First-principles data

compound	space group	method	result
Ca₃Au₂Bi₂	Cmmm	r²SCAN+rVV10	unit cell volume (14 atoms) 369.0 Å³; volume per atom 26.36 Å³
Tl2Mo4O13	P31c	r²SCAN+U	cell volume (Z = 2) 663.9 Å³
K₃Sb	P6₃/mmc	CHGNet 0.3.0+D3(BJ) (machine-learned potential)	volume of the unit cell (Z = 2) 328.5 Å³
In₂PAs	R3̄m	r2SCAN meta-GGA	volume of the unit cell (hexagonal axes, 12 atoms) 262.4 Å³
CoNi₂Ga	P4/mmm	PET-OMat-S (machine-learned potential)	unit cell volume 45.82 Å³; number of formula units Z 1; volume per atom 11.45 Å³
InGaAl4P2As4	Cm	GGA-PBEsol	unit-cell volume (Z = 2) 545.8 Å³; volume per atom 22.74 Å³
CoZn2Al2	I4/mmm	r2SCAN meta-GGA	cell volume 133.8 Å³; number of formula units Z 2; volume per atom 13.38 Å³
Sr₂Ag₃Zn₄Al	P4̄m2	r2SCAN meta-GGA	cell volume 214.2 Å³; number of atoms in the cell 10
ScGaN₂	C2/m	GGA-PBE	cell volume V 172.0 Å³; number of atoms in the cell 16
Yb₄Sb₂O	I4/mmm	GGA-PBEsol	volume of the conventional unit cell 332.0 Å³; number of formula units Z 2
MnPd₂PtNi₄	P4/mmm	GGA-PBEsol	volume of the unit cell 99.37 Å³; number of formula units Z 1; volume per atom 12.42 Å³
Rb₄Ag₂CdTe₄	Amm2	r²SCAN+rVV10	cell volume 805.4 Å³; number of formula units Z 2
Lu4Si3GeO14	R-3m	HSE06 hybrid DFT	unit cell volume (hexagonal axes) 663.8 Å³; number of atoms in the cell 66
ScTiP	P4/nmm	r²SCAN+SOC	conventional cell volume 99.73 Å³; number of atoms in the cell 6
PbGeSeTe	R3m	r2SCAN meta-GGA	unit cell volume (hexagonal axes) 349.9 Å³; number of formula units Z 3
MoAg₂Co	Cmcm	MACE-MPA-0 (machine-learned potential)	unit-cell volume (16 atoms) 250.3 Å³